{"compound": "film of trigonal La2O2S(0001) on cubic Ge(111)", "method": "r2SCAN+rVV10", "work of separation [J m⁻²]": 0.408, "shortest nearest-neighbour distance across the interface [angstrom]": 1.88, "interface dipole potential step ΔV [eV]": -2.01}
{"compound": "film of cubic ZnS(110) on trigonal BaSb2O6(10-11)", "method": "r2SCAN+rVV10", "work of separation [J m⁻²]": 0.734, "shortest nearest-neighbour distance across the interface [angstrom]": 1.99, "interface dipole potential step ΔV [eV]": 0.809}
{"compound": "film of tetragonal TiAlN2(001) [rock salt (100)] on hexagonal NbSi2(0001)", "method": "r2SCAN+rVV10", "work of separation [J m⁻²]": 3.33, "shortest nearest-neighbour distance across the interface [angstrom]": 2.39, "ΔΦ (TiAlN2 relative to NbSi2) [eV]": -2.52}
{"compound": "film of orthorhombic NiSb2(010) on monoclinic NbSb2(001)", "method": "r2SCAN+rVV10", "work of separation [J m⁻²]": 2.00, "shortest nearest-neighbour distance across the interface [angstrom]": 2.68, "ΔΦ (NiSb2 relative to NbSb2) [eV]": 1.21}
{"compound": "film of cubic Ta(100) on cubic ZrN(100)", "method": "r2SCAN+rVV10", "work of separation [J m⁻²]": 4.87, "shortest nearest-neighbour distance across the interface [angstrom]": 2.16, "ΔΦ (Ta relative to ZrN) [eV]": 1.95}
{"compound": "Ru(0001) on ZnWO4(010) (wolframite structure)", "method": "r2SCAN+rVV10", "remark": "this method failed a lab check: a work of adhesion's change between two substrates", "work of separation [J m⁻²]": 1.43, "work of adhesion (lesser of the work of separation and twice the metal surface energy) [J m⁻²]": 1.43, "contact angle θ [degrees]": 124}
{"compound": "film of cubic SrN2O6(110) on orthorhombic Sr2Ta2O7(010)", "method": "r2SCAN+rVV10", "work of separation [J m⁻²]": 0.503, "shortest nearest-neighbour distance across the interface [angstrom]": 2.48, "interface dipole potential step ΔV [eV]": 0.123}
{"compound": "film of cubic Na(100) on trigonal TiSe2(0001)", "method": "r2SCAN+rVV10", "work of separation [J m⁻²]": 1.22, "shortest nearest-neighbour distance across the interface [angstrom]": 2.77, "ΔΦ (Na relative to TiSe2) [eV]": -2.78}
{"compound": "Pm-3m MgAu(111) on P63/mmc BN(0001)", "method": "r2SCAN+rVV10", "remark": "this method failed a lab check: work of separation", "work of separation [J m⁻²]": 0.42}
{"compound": "F-43m ZnS(110) on Immm Rb2PtS2(013), fit 3", "method": "r2SCAN+rVV10", "work of separation [J m⁻²]": 0.540, "shortest nearest-neighbour distance across the interface [angstrom]": 2.32, "interface dipole potential step ΔV [eV]": 2.33}
{"compound": "film of rhombohedral CuCrO2(1-102) on cubic ZrO2(110)", "method": "r2SCAN+rVV10", "work of separation [J m⁻²]": 1.34, "shortest nearest-neighbour distance across the interface [angstrom]": 1.89, "interface dipole potential step ΔV [eV]": 1.00}
{"compound": "I4/mcm FeSn2(110) on I4/mmm Mn3Ga(112)", "method": "r2SCAN+rVV10", "work of separation [J m⁻²]": 2.03, "shortest nearest-neighbour distance across the interface [angstrom]": 2.59, "ΔΦ (FeSn2 relative to Mn3Ga) [eV]": -0.15}
{"compound": "P-3m1 Ta2C(0001) on P4/mmm TlAlF4(001)", "method": "r2SCAN+rVV10", "remark": "this method failed a lab check: work of separation", "work of separation [J m⁻²]": 0.530}
{"compound": "film of hexagonal Pt2Si3(0001) on trigonal HfSe2(0001)", "method": "r2SCAN+rVV10", "remark": "this method failed a lab check: work of separation", "work of separation [J m⁻²]": 1.20}
{"compound": "film of cubic Ir(111) on orthorhombic V6Si5(010), fit 2", "method": "r2SCAN+rVV10", "work of separation [J m⁻²]": 5.29, "shortest nearest-neighbour distance across the interface [angstrom]": 2.27, "ΔΦ (Ir relative to V6Si5) [eV]": 0.800}
{"compound": "film of cubic ZrCoBi(100) on cubic Si(100), fit 2", "method": "r2SCAN+rVV10", "work of separation [J m⁻²]": 2.39, "shortest nearest-neighbour distance across the interface [angstrom]": 2.11, "interface dipole potential step ΔV [eV]": -1.08}
{"compound": "film of cubic CdTe(100) on cubic NaF(100)", "method": "r2SCAN+rVV10", "work of separation [J m⁻²]": 0.315, "shortest nearest-neighbour distance across the interface [angstrom]": 2.38, "interface dipole potential step ΔV [eV]": 1.50}
{"compound": "film of tetragonal ZnSnAs2(101) on cubic Li2O(111)", "method": "r2SCAN+rVV10", "work of separation [J m⁻²]": 0.340, "shortest nearest-neighbour distance across the interface [angstrom]": 1.97, "interface dipole potential step ΔV [eV]": 1.51}
{"compound": "film of cubic SrO(100) on orthorhombic LaBO3(101)", "method": "r2SCAN+rVV10", "work of separation [J m⁻²]": 0.95, "shortest nearest-neighbour distance across the interface [angstrom]": 2.38, "interface dipole potential step ΔV [eV]": -1.04}
{"compound": "film of cubic NdCd(100) on hexagonal CoSn(0001), fit 2", "method": "r2SCAN+rVV10", "work of separation [J m⁻²]": 3.09, "shortest nearest-neighbour distance across the interface [angstrom]": 2.51, "ΔΦ (NdCd relative to CoSn) [eV]": -1.81}
{"compound": "film of orthorhombic PtSi(101) on cubic MgPd(110)", "method": "r2SCAN+rVV10", "work of separation [J m⁻²]": 2.58, "shortest nearest-neighbour distance across the interface [angstrom]": 2.40, "ΔΦ (PtSi relative to MgPd) [eV]": 0.87}
{"compound": "film of tetragonal Ag2ZnSnS4(110) on hexagonal ZnS(10-10) [4H polytype]", "method": "r2SCAN+rVV10", "work of separation [J m⁻²]": 0.544, "shortest nearest-neighbour distance across the interface [angstrom]": 2.10, "interface dipole potential step ΔV [eV]": 0.498}
{"compound": "film of hexagonal Ru(0001) on tetragonal InGaP2(100) [zincblende (110)]", "method": "r2SCAN+rVV10", "remark": "this method failed a lab check: work of separation", "work of separation [J m⁻²]": 2.94}
{"compound": "P31c Ge3N4(10-10) on P-4m2 AlInP2(100) [zincblende (110)]", "method": "r2SCAN+rVV10", "work of separation [J m⁻²]": 2.24, "shortest nearest-neighbour distance across the interface [angstrom]": 1.86, "interface dipole potential step ΔV [eV]": -1.00}